{"formula": "Ba₃Ca", "sg": "Cmmm, orthorhombic", "xc": "DFT (PBEsol)", "remark": "doubtful", "⟨v_F⟩ [10⁵ m/s]": 2.510}
{"formula": "MgAu₂Sn", "sg": "P4/mmm, tetragonal", "xc": "DFT (PBEsol)", "remark": "doubtful", "⟨v_F⟩ [10⁵ m/s]": 11.26, "directionally averaged bare plasma frequency [eV]": 8.710, "unscreened plasma frequency along c [eV]": 9.693, "c-axis resistivity–mean free path product [10⁻¹⁶ Ω m²]": 7.093}
{"formula": "La₂PtSe", "sg": "R3̄m, rhombohedral", "xc": "HSE03", "remark": "doubtful", "⟨v_F⟩ [10⁵ m/s]": 3.192}
{"formula": "Sc₂TeS", "sg": "R3m, rhombohedral", "xc": "DFT-LDA", "⟨v_F⟩ [10⁵ m/s]": 3.036}
{"formula": "L12 FePd3", "sg": "Pm-3m", "case": "at 7.5 GPa", "xc": "WC", "remark": "doubtful", "⟨v_F⟩ [10⁵ m/s]": 3.037}
{"formula": "NiAu₃", "sg": "I4/mmm, tetragonal", "xc": "revTPSS", "remark": "doubtful", "⟨v_F⟩ [10⁵ m/s]": 5.631}
{"formula": "PdSnBi2", "sg": "Cmmm", "case": "on the lattice of PdSnSb2", "xc": "DFT-LDA", "remark": "doubtful", "⟨v_F⟩ [10⁵ m/s]": 8.950}
{"formula": "Au₂SnSb", "sg": "P6̄m2, hexagonal", "xc": "AM05", "remark": "doubtful", "⟨v_F⟩ [10⁵ m/s]": 8.224}